Simulation summary

NbRhAs (space group Pnma) by DFT (r2SCAN) → formation energy -0.66 eV per atom